PBEsol predicts that PbSi4C5 (I-4m2, no. 119) has a calculated minimum direct band gap of 0.779 eV.
r2SCAN gives LiZnNb3O9 (Cc, no. 9) a magnetic moment per atom of 0.00 μ_B/atom.
r2SCAN predicts that Na2Nb3O6 (P-62m, no. 189) has a magnetic moment per atom of 0.00 μ_B/atom.
rVV10 gives an atomically thin sheet of ScSbSeTe2 (R3m, no. 160) (3-layer-thick film) a cleaving energy of 0.49 J m-2.
HSE06 gives RbTbS2 (I4/mcm, no. 140) (remark: 4f levels left out) a calculated Eg^dir of 3.42 eV.
r2SCAN predicts that LaCeNi2P2 (P-3m1) has a K0 of 110 GPa.
PBE gives rock-salt potassium hydride an ω_max(Γ) of the simulation cell of 642.2 cm⁻¹, a Poisson's ratio (Voigt–Reuss–Hill average) of 0.195, a polycrystalline P-wave velocity of 4.406 km/s, a transverse sound velocity vt of the polycrystalline aggregate of 2.712 km/s and a θD^el of 312.8 K.
r2SCAN+D4 gives (N2)(S8)2(AsNS2Cl2)(S2Cl2) (P1, no. 1) a density of 1.94 g/cm3 and a formation energy ΔEcp relative to the most competing phases of 102 meV/atom.